Formula	Symmetry	Theory	Lowest photon energy with direct absorption coefficient α_dir ≥ 1 μm⁻¹ [eV]	Calculated absorption threshold measured from the band-gap energy [eV]	Lowest photon energy with direct absorption coefficient α_dir ≥ 10 μm⁻¹ [eV]	α_dir(589 nm) [per μm]	Theoretical maximum power conversion efficiency of a 0.5 μm thick solar cell from direct absorption [%]
KCuHfF7	Cmcm	r²SCAN shifted to the HSE06 gap	5.03	0.01	6.11	0.00	0.0